FePbCaSrO$_{6}$ (F-43m); PBE; volume of the unit cell 532.8 Å³; number of atoms in the cell 40
Sb$_{2}$O$_{3}$ (P-3m1); PBEsol; conventional cell volume 69.68 Å³; number of formula units Z 1